Simulation summary

Crystal; Space group; Method; Result
strontium rhodium indium nitride Sr₂RhInN; P4/mmm; DFT (r2SCAN); "E_above_hull 111 meV/atom; cohesive energy (E_coh) 3.78 eV per atom; electronic DOS g(EF) 0.65 per eV per atom; bare Sommerfeld coefficient 7.70 mJ/(mol K²); calculated density 5.80 g/cm^3"
La₄Bi₂N₂S; C2/m; r2SCAN+rVV10; "E_above_hull 25 meV/atom; cohesive energy (E_coh) 5.47 eV per atom; electronic DOS g(EF) 0.22 per eV per atom; bare Sommerfeld coefficient 4.59 mJ/(mol K²); calculated density 6.89 g/cm^3; SOC-corrected formation energy -1.627 eV per atom"
Ti₂TaMo₃ intermetallic; P4mm; PBEsol+DMFT; electronic specific-heat coefficient γ 17.874 mJ/(mol K²)
bismuth gold oxide BiAu₃O₆; C2/m; DFT (r2SCAN); "phonon entropy Sph(50 K) 33 J/(mol K); phonon entropy Sph(100 K) 87 J/(mol K); phonon entropy Sph(200 K) 179 J/(mol K); phonon entropy Sph(298 K) 251 J/(mol K); phonon entropy Sph(600 K) 404 J/(mol K); phonon entropy Sph(1000 K) 526 J/(mol K)"